Simulation summary

Compound  Symmetry  Functional  Result
hcp Cd  P6_3/mmc  DFT-PBEsol  volume of the conventional unit cell 42.50 Å³; number of atoms in the cell 2
C6H11N3O6  P-1  r2SCAN+rVV10  unit-cell volume (Z = 2) 450.3 Å³; volume per atom 8.660 Å³
chalcopyrite CuAlSe2  I-42d  DFT (r2SCAN)  volume of the unit cell (16 atoms) 345.8 Å³; volume per atom 21.61 Å³
TaSbNbVO10  Pm  DFT-PBEsol  volume of the conventional unit cell (14 atoms) 215.7 Å³